First-principles data

With r²SCAN, we obtain for YHfPt6 (R-3m) a magnetic moment of 0.00 μB/formula unit. Calculations on KAlTe2 (I4/mcm, No. 140) with r²SCAN+rVV10 yield a total spin moment of 0.00 μB/formula unit. With rSCAN, we obtain for 2H-BaMnO3 (P63/mmc, No. 194) (remark: not the ground state) a magnetic moment per formula unit of 3.00 μB. Calculations on CoPt2Ni2 (R3m) with PBEsol (remark: another spin order may be lower) yield a net moment of 3.63 μB per formula unit. Calculations on Au(AsF6)2 (P-1, No. 2) with r²SCAN+rVV10 yield a total spin moment of 0.00 μB/formula unit. Calculations on TiS3 (P21/m, No. 11) with r²SCAN+rVV10 yield a total spin moment of 0.00 μB per formula unit. With r²SCAN, we obtain for Ba2YCu2CoO7 (Ima2, No. 46) a total spin moment of 0.08 μB per formula unit. With r²SCAN, we obtain for Tb2MgS4 (Fd-3m, No. 227) (remark: 4f moments left out) a magnetic moment of 0.00 μB/formula unit. Calculations on Mn2FeGa3 (P4/mmm, No. 123) with PBEsol (remark: other calculations of this phase find no net moment) yield a net magnetic moment per formula unit of 1.97 μB. Calculations on Cu4Mn2SiGeS8 (Pm) with LDA (remark: another spin order may be lower) yield a magnetic moment of 10.00 μB per formula unit. Calculations on La2Cu2Sn (P4/mbm, No. 127) with r²SCAN yield a total spin moment of 0.00 μB per formula unit. Calculations on CuAu-I-type MnPt with HSE06 yield a total spin moment per formula unit of 0.00 μB. Calculations on LaBO3 (R-3c, No. 167) with r²SCAN yield a net moment of 0.00 μB per formula unit. Calculations on YCoIn2 (C2/m) with r²SCAN (remark: the magnetic order is undecided) yield a magnetic moment of 1.73 μB/formula unit. Calculations on GaAl3N4 (Pm, No. 6) with r²SCANh yield a magnetic moment of 0.00 μB per formula unit. With TM, we obtain for FePb2SeTe2 (C2/m, No. 12) a magnetic moment of 0.02 μB per formula unit. Calculations on Ca2Al3Si (R-3m, No. 166) with PBEsol yield a net magnetic moment of 0.00 μB/formula unit. Calculations on Cu3ZnMnS5 (R3m, No. 160) with r²SCAN yield a net moment per formula unit of 0.00 μB. With r²SCAN, we obtain for LiSbO3 (R3c, No. 161) a total magnetic moment per formula unit of 0.00 μB. With BEEF-vdW, we obtain for TaRu3Co2Al4 (Amm2) a magnetic moment of 0.14 μB/formula unit. Calculations on Hf2ZrMoSe8 (C2/m, No. 12) with vdW-DF-C09 (remark: not the ground state) yield a total spin moment of 1.36 μB per formula unit. Calculations on AlAsO4 (I41md, No. 109) with r²SCAN+rVV10 yield a net moment per formula unit of 0.00 μB. Calculations on NaPd2Tl3 (P6/mmm, No. 191) with r²SCAN yield a total magnetic moment of 0.00 μB per formula unit. With r²SCANh, we obtain for Mg2SnGeP4 (I-4, No. 82) a magnetic moment of 0.00 μB per formula unit.